First-principles data

## BaSb2O4 (space group C2/m), 300 K
r2SCAN+rVV10 results
a-axis κph within one 100 nm crystallite: 0.69 W m-1 K-1
intragranular κ_lat along the b axis (grain size 100 nm): 5.7 W m-1 K-1
intragrain lattice thermal conductivity along c for a grain size of 100 nm: 0.96 W m-1 K-1

## ZnTiN2 (space group I-42d), ε_biax = +1.5% in the (001) plane
PBEsol on HSE06 bands+SOC results
direction-averaged μe at 300 K: 180.0 cm²/(V s)
μn (∥ strain plane, avg., 300 K): 185.1 cm²/(V s)
μn (300 K, normal to strain plane): 169.8 cm²/(V s)
orientation-averaged mobility of holes at 300 K: 36.70 cm²/(V s)
mean in-plane hole mobility at 300 K (plane of strain): 37.89 cm²/(V s)
hole mobility perpendicular to the strained plane at 300 K: 34.34 cm²/(V s)

## BaCaGaF7 (space group P2/c)
r²SCAN results
single-crystal elastic constant C46: 2.3 GPa

## Ca2Pt3CuSb4 (space group P-4m2)
r²SCAN results
ρλ along the worst axis: 33.0 ×10⁻¹⁶ Ω m²